DFT results

Compound	Symmetry	Case	Method	Remark	Result
MgTiAg2	Fm-3m, No. 225	-	r2SCAN meta-GGA	-	nearest-neighbour Mg–Ag distance 2.83 Å; nearest-neighbour Ti–Ag distance 2.83 Å
CuTl3P2Te2	P-4m2, No. 115	-	GGA-PBEsol	-	stiffness matrix element C44 27.64 GPa; Poisson's ratio ν_H in the Hill approximation 0.326; longitudinal wave velocity of the polycrystalline aggregate 3.257 km/s; transverse acoustic velocity v_T in polycrystalline form 1.657 km/s; θ_D from elastic constants 180.1 K
ordered Cs0.5Rb0.5TlHgS2	P2, No. 3	-	r2SCAN meta-GGA	-	length of lattice vector a 7.425 Å; lattice parameter b 5.777 Å; cell parameter along the c axis 8.196 Å; density ρ 5.465 g cm⁻³; average nearest-neighbor distance 2.671 Å; interaxial angle β in the conventional cell 91.58 °
Ba2RuZnN	P4/mmm, No. 123	F-on-N substitution, 1 in 6	HSE06 hybrid DFT	-	energy of substitution -2.5 eV
K2NiTe2	Immm	-	r²SCAN+rVV10 shifted to the HSE06 gap	-	refractive index for 589 nm light polarised parallel to the a-axis 3.24; n_b(589 nm) 2.67; refractive index at 589 nm for light polarized along c 2.12
AgMn2Cl6	P-31m	-	r2SCAN meta-GGA	-	average manganese spin moment with its induced spin polarisation included 4.49 μ_B
BaScPd2	P4/mmm, No. 123	-	r2SCAN meta-GGA	-	abs(C_Q) for Sc 13.7 MHz; maximum scandium nuclear quadrupole resonance (NQR) frequency 2.94 MHz; electric field gradient V_zz at Pd -1.16 ×10²¹ V/m²; η of the EFG at Pd 0.00; abs(C_Q) for Pd 18.6 MHz; maximum palladium nuclear quadrupole resonance (NQR) frequency 5.58 MHz
Co5Al6	Immm, No. 71	-	HSE06 hybrid DFT	-	heat of formation -0.4 eV per atom
Y2InPb3	Cmmm, No. 65	-	r2SCAN meta-GGA	-	calculated energy gap including spin-orbit interaction 0.00 eV
HfTi2V	P4/mmm, No. 123	-	r2SCAN meta-GGA	-	shear modulus 52.7 GPa; Young modulus 137 GPa; lateral contraction ratio ν 0.30; density ρ 7.50 g cm⁻³; inverse volume compressibility 112 GPa; elastic anisotropy index Aᵁ 0.25
amorphous Al39Si31Hf21Zr9 oxynitride with 44% N	-	-	r²SCAN+rVV10	a learned potential made the glass; this method failed its lab check; its conductivities tend to be low	Allen-Feldman thermal conductivity at 300 K 0.897 W/mK; 300 K thermal diffusivity 0.396 mm²/s
CrO3	P21/c, No. 14	-	r²SCAN+rVV10	-	B/G 1.74; longitudinal acoustic velocity 2.73 km/s; v_t 1.55 km/s; average sound velocity 1.73 km/s; characteristic Debye temperature Θ 212 K; κ_L,min 0.55 W/mK
BaTa2O6	Pbam, No. 55	holes	HSE06 + spin-orbit coupling	-	Seebeck coefficient at 600 K and a carrier concentration of 1e+18 cm⁻³ 751 μV/K; Seebeck coefficient at 600 K and a carrier concentration of 1e+19 cm⁻³ 553 μV/K; Seebeck coefficient at 600 K and a carrier concentration of 1e+20 cm⁻³ 357 μV/K; Seebeck coefficient at 600 K and a carrier concentration of 1e+21 cm⁻³ 170 μV/K
Cs2BaSnO4	I-4, No. 82	-	r²SCAN+rVV10	-	m_e* (DOS) 0.42 m₀; effective conduction band density of states (300 K) 6.8e+18 cm^-3; energy separation to the next conduction band 2.09 eV; effective hole mass 3.9 m₀; hole DOS mass m_dh 14 m₀; N_v at 300 K 1.3e+21 cm^-3
CuNbSe2	P21/m, No. 11	-	r2SCAN meta-GGA	-	small-sphere absorption in water over the 400–700 nm range 8.2 μm²/μm³; small-sphere absorption in water over the 700–1350 nm range 4.4 μm²/μm³
MgV6P4	P-6m2, No. 187	-	r2SCAN meta-GGA	-	magnetisation μ_0M 0.13 T; spin polarisation at the Fermi level 57 %
sulvanite-type Cu3VTe4	P-43m, No. 215	interstitial H, in the growth that favours it most	r²SCAN+rVV10 with HSE06 band edges	-	formation energy E_f of the defect with charge +1 for a Fermi level at the top of the valence band 1.30 eV; formation energy E_f of the defect with charge 0 for a Fermi level at the top of the valence band 1.85 eV; formation energy E_f of the defect with charge -1 for a Fermi level at the top of the valence band 2.46 eV
Fe6NiIr	P4/mmm, No. 123	-	r2SCAN meta-GGA	-	average Bader charge of Fe 0.28 e; average Bader charge of Ni -0.41 e; average Bader charge of Ir -1.25 e
LiICl2	P63/mmc, No. 194	at 0.5 GPa	N12-SX	-	photon energy at which the absorption coefficient reaches 10 μm⁻¹ 4.571 eV; spectral reflectance at 589 nm 11.73 %; RI at 589 nm 2.042; extinction coefficient at 589 nm 0.001; RI at 193 nm 1.016; extinction coefficient at 193 nm 1.210
Y6Al2Bi	Immm, No. 71	-	r2SCAN meta-GGA	-	electronic density of states N(E_F) with SO coupling 0.67 per eV per atom
amorphous silicon calcium yttrium oxynitride (Si0.72Ca0.17Y0.11O0.562N0.809)	-	-	r²SCAN+rVV10	a learned potential made the glass; this method failed its lab check; its conductivities tend to be low	κ_AF(100 K) 0.424 W/mK; κ_AF(150 K) 0.629 W/mK; κ_AF(200 K) 0.778 W/mK; κ_AF(250 K) 0.886 W/mK; κ_AF(400 K) 1.07 W/mK; κ_AF(500 K) 1.14 W/mK
Ni7SnAs2	I4/mmm, No. 139	-	r2SCAN meta-GGA	-	nearest-neighbour Ni–As distance 2.31 Å; nearest-neighbour Ni–Ni distance 2.61 Å; nearest-neighbour Ni–Sn distance 2.61 Å
Mg2Zr2PdPtIn2	P-4m2	-	WC	-	near-Fermi-level density of states (DOS, window half-width ≈ 0.2 eV) 0.376 states/eV per atom
Zr3In5Te2	I4/mmm, No. 139	-	r2SCAN meta-GGA	-	volume 24 Å^3/atom
La2AuO4	I4/mmm	-	r2SCAN meta-GGA	-	La 5d PDOS at E_F (states/eV/La atom) 0.002; La 4f PDOS at E_F (states/eV/La atom) 0.001; Au 5d PDOS at E_F (states/eV/Au atom) 0.19; O 2p PDOS at E_F (states/eV/O atom) 0.038
MgZn2O3	Cc, No. 9	-	r2SCAN meta-GGA	-	nearest-neighbour Mg–O distance 1.96 Å; nearest-neighbour Zn–O distance 1.97 Å
Er4O4S3	Amm2	-	r2SCAN meta-GGA	-	κ_L along the highest-κ direction at 300 K (r2SCAN, BTE) 9.78 W/mK
C4H12F10N2Th2	P21/c	-	r²SCAN+rVV10	-	hole effective mass at 2 degrees from the direction perpendicular to the bc plane 2.5 m₀; hole eff. mass (b direction) 9.1 m₀; hole effective mass at 2 degrees from the crystallographic c direction 18 m₀
GeVO4	Cmmm, No. 65	at 300 K	r²SCAN+U	-	cubic force at classical thermal amplitudes (% of harmonic) 12; percentage of the inverse lifetime of heat-carrying phonons due to four-phonon collisions 4; off-diagonal contribution to lattice thermal conductivity in percent 1
V2Ru5AlB2	P4/mbm, No. 127	-	r2SCAN meta-GGA	-	Néel point 53 K; mean-field ordering temperature 132 K; energy span of the magnon dispersion 191 meV
Fd-3m Y2Ti2O7(100) on C2/c BiVO4(010)	-	-	r²SCAN+rVV10 with HSE06 band edges	-	hole barrier from Y2Ti2O7 into BiVO4 0.439 eV; electron barrier from BiVO4 into Y2Ti2O7 1.80 eV
C13H16O4S2	P21, No. 4	-	r²SCAN+rVV10	-	hole eff. mass (b direction) 6.5 m₀; m* of holes at 19° from the a-axis 14 m₀; hole effective mass at 19° from the c* axis 26 m₀